DFT results

* monoclinic CoTeO4 (P2/m, monoclinic): r²SCAN+U+rVV10 field gradient Vzz (Co) 7.72 ×10²¹ V/m², field gradient's asymmetry (Co) 0.90, quadrupole coupling size (Co) 78.4 MHz, highest NQR line (Co) 15.3 MHz, field gradient Vzz (Te) -23.1 ×10²¹ V/m², field gradient's asymmetry (Te) 0.57